crystal & method & remark & real part of the refractive index at 1550 nm \\
\hline
amorphous Ge–As–Te (20 at.% Ge, 8 at.% As and 72 at.% Te) & r²SCAN with HSE06's shift & a learned potential made the glass & 4.379 \\
amorphous As28Se57Te15 & r²SCAN with HSE06's shift & a learned potential made the glass & 3.092 \\
amorphous Ge–Se (28 at.% Ge and 72 at.% Se) & r²SCAN with HSE06's shift & a learned potential made the glass & 2.457 \\
amorphous Ga–Ge–Te (7 at.% Ga, 5 at.% Ge and 88 at.% Te) & r²SCAN with HSE06's shift & a learned potential made the glass & 4.616 \\
amorphous Sb19As11Te70 & r²SCAN with HSE06's shift & a learned potential made the glass & 5.044 \\
amorphous Ge–Si–Te–Se (23 at.% Ge, 5 at.% Si, 62 at.% Te and 10 at.% Se) & r²SCAN with HSE06's shift & a learned potential made the glass & 3.869 \\
amorphous Ge–Sb–Te (28 at.% Ge, 34 at.% Sb and 38 at.% Te) & r²SCAN with HSE06's shift & a learned potential made the glass & 5.272 \\
amorphous Ge–Te–Se (18 at.% Ge, 58 at.% Te and 24 at.% Se) & r²SCAN with HSE06's shift & a learned potential made the glass & 3.797 \\
amorphous AsSe (atomic ratio As:Se = 50:50) & r²SCAN with HSE06's shift & a learned potential made the glass & 3.058 \\
amorphous GeAsSe (atomic ratio Ge:As:Se = 30:30:40) & r²SCAN with HSE06's shift & a learned potential made the glass & 3.220 \\
amorphous As–Te (44 at.% As and 56 at.% Te) & r²SCAN with HSE06's shift & a learned potential made the glass & 4.513 \\
amorphous Ge–Sb–Se (13 at.% Ge, 46 at.% Sb and 41 at.% Se) & r²SCAN with HSE06's shift & a learned potential made the glass & 4.360 \\